Calculated properties

Calculations on CaSbO2I (P21/m) with r²SCAN+rVV10 yield a shear elastic modulus of 18 GPa and a tensile modulus of 48 GPa.
Calculations on Er11Co4Al9 (Cmmm) with r2SCAN meta-GGA yield a shear elastic modulus of 47 GPa and a tensile modulus of 116 GPa.
Calculations on CoNi$_6$Zn (Fm-3m) with DFT (PBEsol) yield a shear elastic modulus of 99 GPa and a tensile modulus of 258 GPa.
Calculations on pyrochlore Hg$_2$Nb$_2$O$_7$ with r2SCAN meta-GGA yield a shear elastic modulus of 75 GPa and a tensile modulus of 195 GPa.
With r²SCAN+rVV10, we obtain for BaSb$_2$As (C2/m) a shear elastic modulus of 20.5 GPa, a tensile modulus of 51.4 GPa, a negative ratio of transverse to axial strain of 0.26, a theoretical density of 5.80 g/cm3, a bulk modulus of 34.9 GPa and a universal anisotropic index of 0.37.
Calculations on AgZrSnS$_4$ (Imma) with r2SCAN meta-GGA yield a shear elastic modulus of 21.5 GPa, a tensile modulus of 58.2 GPa, a negative ratio of transverse to axial strain of 0.35, a theoretical density of 4.60 g/cm3, a bulk modulus of 65.5 GPa and a universal anisotropic index of 0.72.
With r2SCAN meta-GGA, we obtain for La$_2$Ir$_3$Ge$_5$ (Ibam) a shear elastic modulus of 65.1 GPa, a tensile modulus of 169 GPa, a negative ratio of transverse to axial strain of 0.30, a theoretical density of 10.7 g/cm3, a bulk modulus of 140 GPa and a universal anisotropic index of 0.16.
With r2SCAN meta-GGA, we obtain for HfCoGa$_5$ (P4/mmm) a shear elastic modulus of 60 GPa and a tensile modulus of 155 GPa.
Calculations on Ga$_4$SnO$_8$ (C2/m) with r2SCAN meta-GGA yield a shear elastic modulus of 72.5 GPa, a tensile modulus of 190 GPa, a negative ratio of transverse to axial strain of 0.31, a theoretical density of 5.81 g/cm3, a bulk modulus of 157 GPa and a universal anisotropic index of 0.84.
With r2SCAN meta-GGA, we obtain for CaPtSn (Pnma) a shear elastic modulus of 31.2 GPa, a tensile modulus of 83.8 GPa, a negative ratio of transverse to axial strain of 0.34, a theoretical density of 8.75 g/cm3, a bulk modulus of 86.8 GPa and a universal anisotropic index of 0.51.
Calculations on VCrC (Fdd2) with r2SCAN meta-GGA yield a shear elastic modulus of 136 GPa, a tensile modulus of 328 GPa, a negative ratio of transverse to axial strain of 0.21, a theoretical density of 6.12 g/cm3, a bulk modulus of 185 GPa and a universal anisotropic index of 0.13.
Calculations on Bi$_4$GeSe$_7$ (P-3m1) with r²SCAN+rVV10 yield a shear elastic modulus of 22.5 GPa, a tensile modulus of 56.0 GPa, a negative ratio of transverse to axial strain of 0.24, a theoretical density of 7.25 g/cm3, a bulk modulus of 33.3 GPa and a universal anisotropic index of 1.4.
Calculations on TaSn2 (Fddd) with r2SCAN meta-GGA yield a shear elastic modulus of 52 GPa and a tensile modulus of 136 GPa.
With r2SCAN meta-GGA, we obtain for Sc$_6$O$_5$N (C2/m) a shear elastic modulus of 125 GPa, a tensile modulus of 309 GPa, a negative ratio of transverse to axial strain of 0.23, a theoretical density of 4.55 g/cm3, a bulk modulus of 191 GPa and a universal anisotropic index of 0.21.
With r2SCAN meta-GGA, we obtain for Sc6FeGe2 (P-62m) a shear elastic modulus of 51.3 GPa, a tensile modulus of 127 GPa, a negative ratio of transverse to axial strain of 0.23, a theoretical density of 4.27 g/cm3, a bulk modulus of 79.2 GPa and a universal anisotropic index of 0.43.
Calculations on Rb$_2$W$_3$O$_9$(TeO$_3$) (P31c) with r2SCAN meta-GGA yield a shear elastic modulus of 27.0 GPa, a tensile modulus of 70.0 GPa, a negative ratio of transverse to axial strain of 0.30, a theoretical density of 6.11 g/cm3, a bulk modulus of 47.1 GPa and a universal anisotropic index of 3.2.